r²SCAN run on Hf₅FeCo₄ (space group P4/mmm, tetragonal) finished: average Bader volume of Hf = 14.1 Å³, average Bader volume of Fe = 17.4 Å³, average Bader volume of Co = 17.7 Å³
r2SCAN+U run on InCr2VO6 (space group R3) finished: average Bader volume of In = 11.5 Å³, average Bader volume of Cr = 7.8 Å³, average Bader volume of V = 8.1 Å³, average Bader volume of O = 11.7 Å³
r²SCAN run on Nb₁₂NiGa₃ (space group Pmmm, orthorhombic) finished: average Bader volume of Nb = 16.9 Å³, average Bader volume of Ni = 16.3 Å³, average Bader volume of Ga = 17.6 Å³
r²SCAN run on Nb₆CrGa₂ (space group P-62m, hexagonal) finished: average Bader volume of Nb = 16.7 Å³, average Bader volume of Cr = 15.2 Å³, average Bader volume of Ga = 18.0 Å³